AuSnTe in P2_13; r2SCAN+rVV10; ΔEf: -0.20 eV/atom
Ra2Cu2VF12 in P-1; r2SCAN+U; ΔEf: -3.07 eV/atom
ScZr2N2 in Immm; DFT (r2SCAN); ΔEf: -1.60 eV/atom
CaIn3Zn in I4mm; BEEF-vdW; ΔEf: -0.20 eV/atom
BaCuIn5 in P4/mmm; DFT-PBEsol; ΔEf: -0.18 eV/atom
Ga2Se3S2 in Cm; r2SCAN+rVV10 (remark: doubtful: it includes the strain energy of another functional's geometry); ΔEf: -0.44 eV/atom
Zr3Co2Ru in P4/mmm; DFT (r2SCAN); ΔEf: -0.45 eV/atom
Sr2SnO4 in Cmce; DFT (r2SCAN); ΔEf: -2.64 eV/atom
FrMnInF6 in Imma; r2SCAN+U; ΔEf: -2.95 eV/atom
SrCaAuAg in F-43m; DFT (r2SCAN); ΔEf: -0.51 eV/atom
PdInSb in F-43m; DFT (r2SCAN); ΔEf: -0.40 eV/atom
V2C in P-3m1; OFR2; ΔEf: -0.58 eV/atom [expt.: V2C (phase not stated): formation enthalpy = -147.5 kJ/mol (298 K)]
Mo2CrMn in Fm-3m; SOGGA11; ΔEf: 0.07 eV/atom
YPt2Zn9 in I4_1/amd; DFT (r2SCAN); ΔEf: -0.45 eV/atom
HfGeO4 in I4_1/amd; DFT (LDA) (remark: doubtful: it includes the strain energy of another functional's geometry); ΔEf: -3.01 eV/atom
V2CrSi6 in C222; DFT (r2SCAN); ΔEf: -0.38 eV/atom